DFT results

glassy Fe0.69B0.26W0.05 / DFT (r2SCAN) (remark: a learned potential made the glass) / cv (harmonic, 100 K): 0.204 J/(g K) / cv (harmonic, 150 K): 0.294 J/(g K) / cv (harmonic, 200 K): 0.351 J/(g K) / cv (harmonic, 250 K): 0.389 J/(g K) / cv (harmonic, 300 K): 0.414 J/(g K) / cv (harmonic, 400 K): 0.444 J/(g K)